r2SCAN+rVV10 predicts that GeSeS (I41/acd) has a volume of the unit cell of 2480 Å³ and a number of atoms in the cell of 96. r2SCAN+rVV10 gives Ag₂HgSiTe₄ (I-42m) a volume of the unit cell (16 atoms) of 495.8 Å³. r2SCAN-L predicts that AlInN₂ (R-3m) has a volume of the unit cell (hexagonal axes, 12 atoms) of 125.7 Å³. MACE-MPA-0 (machine-learned potential) gives LiPdGa2 (Fm-3m) a volume of the unit cell of 236.2 Å³ and a number of formula units Z of 4.